| compound | symmetry | system | method | remark | result |
|---|---|---|---|---|---|
| wurtzite ZnO | P63mc | In on Zn's site next to S on O's site | HSE06 hybrid DFT | - | association energy (Fermi level in the middle of the gap, positive = bound) -0.10 eV; association energy (Fermi level at the conduction band minimum, positive = bound) -0.10 eV; association energy (neutral pair from neutral constituents, positive = bound) -0.10 eV |
| α-quartz silicon(IV) oxide | - | (Cu$_{\mathrm{i}}$–N$_{\mathrm{O}}$) defect complex | PBE0 | - | association energy (N$_{\mathrm{O}}^{0}$ + Cu$_{\mathrm{i}}^{+2}$ -> (N$_{\mathrm{O}}$-Cu$_{\mathrm{i}}$)$^{+2}$, positive = bound) 0.79 eV; association energy (N$_{\mathrm{O}}^{0}$ + Cu$_{\mathrm{i}}^{+1}$ -> (N$_{\mathrm{O}}$-Cu$_{\mathrm{i}}$)$^{+1}$, positive = bound) 1.47 eV; association energy (N$_{\mathrm{O}}^{-1}$ + Cu$_{\mathrm{i}}^{+1}$ -> (N$_{\mathrm{O}}$-Cu$_{\mathrm{i}}$)$^{0}$, positive = bound) 2.32 eV |
| cubic gallium monoarsenide | - | (Se$_{\mathrm{As}}$–N$_{\mathrm{As}}$) defect complex | HSE06 hybrid DFT | - | association energy (N$_{\mathrm{As}}^{0}$ + Se$_{\mathrm{As}}^{+1}$ -> (N$_{\mathrm{As}}$-Se$_{\mathrm{As}}$)$^{+1}$, positive = bound) 0.03 eV |
| fluorite calcium difluoride | - | (Y$_{\mathrm{Ca}}$–O$_{\mathrm{F}}$) defect complex | HSE06 hybrid DFT | the host may rearrange around O_F–Y_Ca(-2); the host may rearrange around Y_Ca(-1) | association energy (Fermi level at the conduction band minimum, positive = bound) 0.03 eV |
| diamond cubic Si | Fd-3m | Au on Si's site next to P on Si's site | HSE06 hybrid DFT | - | association energy (Fermi level at the valence band maximum, positive = bound) 0.36 eV; association energy (Fermi level in the middle of the gap, positive = bound) 0.83 eV; association energy (Fermi level at the conduction band minimum, positive = bound) 1.27 eV; association energy (neutral pair from neutral constituents, positive = bound) 1.41 eV |
| HfO2 | Pca21 | Si on Hf's site next to Ta on Hf's site | HSE06 hybrid DFT | some electrons of Si_Hf–Ta_Hf(-7) may be the host's own; Si_Hf–Ta_Hf(-7) may not be converged; some electrons of Ta_Hf(-5) may be the host's own; Ta_Hf(-5) may not be converged | association energy (Fermi level at the conduction band minimum, positive = bound) -0.83 eV |
| wurtzite AlN | P63mc | Be on Al's site next to Zr on Al's site | HSE06 hybrid DFT | - | association energy (Fermi level at the valence band maximum, positive = bound) 0.20 eV; association energy (Fermi level in the middle of the gap, positive = bound) 0.76 eV; association energy (Fermi level at the conduction band minimum, positive = bound) -0.02 eV; association energy (neutral pair from neutral constituents, positive = bound) 4.34 eV |
| cubic yttrium sesquioxide | - | (Si$_{\mathrm{Y}}$–Hf$_{\mathrm{Y}}$) defect complex | HSE06 hybrid DFT | some electrons of Si_Y(-2) may be the host's own | association energy (Fermi level at the conduction band minimum, positive = bound) 0.47 eV |